Task: estimate the MACE-MPA-0 (machine-learned potential) result for In2MoO6 in I-42m.
Answer: K_0 123 GPa

Q: What does r²SCAN+U give for SrCr₂Se₄O₁₂ in P2/m?
A: The K_0 is 60 GPa.

Task: estimate the r2SCAN meta-GGA result for HfTi₅Cr₆Ge₆ (hafnium titanium chromium germanide) in Amm2.
Answer: K_0 120 GPa

Q: What does r²SCAN+rVV10 give for PtRb₄C₂I₂ in C2/m?
A: The K_0 is 17 GPa.

Task: estimate the r2SCAN meta-GGA result for LuOs3B2 in P6/mmm.
Answer: K_0 280 GPa

Task: estimate the r2SCAN meta-GGA result for BaRhSn in P213.
Answer: K_0 50 GPa

Task: estimate the r2SCAN meta-GGA result for Sc₅HfN₅ (scandium hafnium nitride) in C2/m.
Answer: K_0 193 GPa

Q: What does r2SCAN meta-GGA give for Y3CoRh in P21/m?
A: The K_0 is 67 GPa.

Q: What does r2SCAN meta-GGA give for Pd₃Te₂ (palladium telluride) in Cmcm?
A: The K_0 is 115 GPa.

Task: estimate the r2SCAN meta-GGA result for CaMg6Zn2 in P4/mmm.
Answer: K_0 41 GPa

Task: estimate the r²SCAN+rVV10 result for C₅H₄BrNO in Pna2₁.
Answer: K_0 14 GPa

Task: estimate the GGA-PBEsol result for Mg2LiNi in P4/mmm.
Answer: K_0 57 GPa

Q: What does r²SCAN+rVV10 give for intermetallic MgSn₂Bi₂ in Cmc2₁?
A: The K_0 is 35 GPa.

Q: What does r²SCAN+rVV10 give for intermetallic Ta₄Nb₄Ru in I4/mmm?
A: The K_0 is 209 GPa.

Task: estimate the HSEsol result for Mg2Sb2O7 in C2/m.
Answer: K_0 97 GPa

Q: What does r2SCAN meta-GGA give for intermetallic Hf₅Cu₃ in P4/mmm?
A: The K_0 is 126 GPa.

Task: estimate the r2SCAN meta-GGA result for AgNb₃S₆ (silver niobium sulfide) in P6₃/mcm.
Answer: K_0 62 GPa

Task: estimate the r²SCAN+U result for Mn₃PdF₈ (manganese palladium fluoride) in P2.
Answer: K_0 88 GPa

Q: What does r²SCAN+rVV10 give for Ca₂SiS₄ in Pnma?
A: The K_0 is 48 GPa.

Task: estimate the r2SCAN meta-GGA result for Zn₃GaAlSe₆ (zinc gallium aluminum selenide) in R3.
Answer: K_0 46 GPa

Q: What does r2SCAN meta-GGA give for intermetallic NdPt₄In in F4̄3m?
A: The K_0 is 170 GPa.

Q: What does r²SCAN+rVV10 give for BiBa₄Te₂Br in I4/mmm?
A: The K_0 is 29 GPa.

Task: estimate the r²SCAN+D4 result for LiBiBr₄ (lithium bismuth bromide) in C2/m.
Answer: K_0 14 GPa

Q: What does GGA-PBEsol give for intermetallic Co₄PtAl₅ in P4/mmm?
A: The K_0 is 196 GPa.